| formula | space group | theory | remark | result | observed |
|---|---|---|---|---|---|
| ferroelectric TaLiO3 | R3c, no. 161 | DFT-HSE06 | - | κ_L along a at 300 K (HSE06, BTE) 5.31 W/(m K); lattice contribution to the thermal conductivity along b at 300 K (Boltzmann transport, HSE06 hybrid functional) 5.31 W/(m K); lattice thermal conductivity along the c axis at 300 K (BTE, HSE06) 7.28 W/(m K); thermal-conductivity-weighted median phonon mean free path at 300 K from HSE06 BTE calculations 17.3 nm; direction-averaged LTC in the isotopically pure limit at 300 K (phonon BTE at the HSE06 level) 5.98 W/(m K); Γ_4ph/Γ_total of heat-carrying modes (300 K, BTE, HSE06) 7.5 % | thermal conductivity 4.2 W/(m K) (single crystal) |
| Ga2Mg2SrN4 | Cm, no. 8 | DFT-HSE06 | - | κ_L along a at 300 K (HSE06, BTE) 7.16 W/(m K); lattice contribution to the thermal conductivity along b at 300 K (Boltzmann transport, HSE06 hybrid functional) 13.13 W/(m K); lattice thermal conductivity along the c axis at 300 K (BTE, HSE06) 6.88 W/(m K); thermal-conductivity-weighted median phonon mean free path at 300 K from HSE06 BTE calculations 41.8 nm; direction-averaged LTC in the isotopically pure limit at 300 K (phonon BTE at the HSE06 level) 9.11 W/(m K); Γ_4ph/Γ_total of heat-carrying modes (300 K, BTE, HSE06) 7.0 % | - |
| InY3Te2 | Immm, no. 71 | DFT-HSE06 | without scattering by electrons; metallic, and in good metals electrons carry most of the heat; the lattice part leaves out scattering by electrons, so may be too high | κ_L along a at 300 K (HSE06, BTE) 10.61 W/(m K); lattice contribution to the thermal conductivity along b at 300 K (Boltzmann transport, HSE06 hybrid functional) 19.36 W/(m K); lattice thermal conductivity along the c axis at 300 K (BTE, HSE06) 10.90 W/(m K); direction-averaged LTC in the isotopically pure limit at 300 K (phonon BTE at the HSE06 level) 13.83 W/(m K); lattice thermal conductivity (LTC) along the highest-LTC direction, HSE06-BTE, 300 K 19.36 W/(m K) | - |
| CrAl3Mg2S8 | R-3m, no. 166 | DFT-HSE06 | without scattering by spins | κ_L along a at 300 K (HSE06, BTE) 12.13 W/(m K); lattice contribution to the thermal conductivity along b at 300 K (Boltzmann transport, HSE06 hybrid functional) 12.13 W/(m K); lattice thermal conductivity along the c axis at 300 K (BTE, HSE06) 14.41 W/(m K); direction-averaged LTC in the isotopically pure limit at 300 K (phonon BTE at the HSE06 level) 13.02 W/(m K); lattice thermal conductivity (LTC) along the highest-LTC direction, HSE06-BTE, 300 K 14.41 W/(m K) | - |
| Sn3Te4 | R-3m | HSE06+D3 | without scattering by electrons; metallic, and in good metals electrons carry most of the heat; the lattice part leaves out scattering by electrons, so may be too high | κ_L along a at 300 K (HSE06, BTE) 2.53 W/(m K); lattice contribution to the thermal conductivity along b at 300 K (Boltzmann transport, HSE06 hybrid functional) 2.53 W/(m K); lattice thermal conductivity along the c axis at 300 K (BTE, HSE06) 1.18 W/(m K); lattice thermal conductivity (LTC) along the highest-LTC direction, HSE06-BTE, 300 K 2.53 W/(m K); direction-averaged LTC in the isotopically pure limit at 300 K (phonon BTE at the HSE06 level) 2.11 W/(m K) | - |
| GaZn2O2N | Cmc21, no. 36 | DFT-HSE06 | - | κ_L along a at 300 K (HSE06, BTE) 34.59 W/(m K); lattice contribution to the thermal conductivity along b at 300 K (Boltzmann transport, HSE06 hybrid functional) 38.33 W/(m K); lattice thermal conductivity along the c axis at 300 K (BTE, HSE06) 40.80 W/(m K); thermal-conductivity-weighted median phonon mean free path at 300 K from HSE06 BTE calculations 223.7 nm; direction-averaged LTC in the isotopically pure limit at 300 K (phonon BTE at the HSE06 level) 39.88 W/(m K); Γ_4ph/Γ_total of heat-carrying modes (300 K, BTE, HSE06) 7.0 % | - |